Formula  Space group  System  Method  Sommerfeld constant [mJ/(mol K²)]
YCo₂Ge₂  #129  -  PBEsol+DMFT  12.330
ScAu  -  thin (110)-oriented layer, about 14 Å thick, with Ti for the outermost Sc  PBEsol+DMFT  13.362
Ni₂PtAl₃  #156  -0.5% biaxial strain in the (10-10) plane  PBEsol+DMFT  8.220
TaPd  #221  -  PBEsol+DMFT  5.636
HfTiIr₂Ag₂Ga₂  #115  on the lattice of HfTiIr2Cu2Ga2  PBEsol+DMFT  12.544
TiIrRhGa  #119  -  PBEsol+DMFT  2.644
BaRhPdSb₂  #129  (100) surface, 9.4 Å film  PBEsol+DMFT  9.305
NbTaC2  R-3m  -  PBEsol+DMFT  3.316
VWIn  #156  -  PBEsol+DMFT  2.388
TaTiSi₂C₄  #156  -  PBEsol+DMFT  5.832
Pd4Pt5  I4/mmm  -  PBEsol+DMFT  45.297
W₂MoSiC₄  #156  P3m1 order with 10% unlike pairs  PBEsol+DMFT  10.936
WMoGe₄  -  thin (110)-oriented layer, about 9 Å thick  PBEsol+DMFT  8.274
CrIr3  Pm-3m  -  PBEsol+DMFT  17.412
Rh₂Co₃  #139  (101) surface, 5.1 Å film  PBEsol+DMFT  108.65
PrCo₂B₂  #139  (101) surface, 6.6 Å film  PBEsol+DMFT  13.745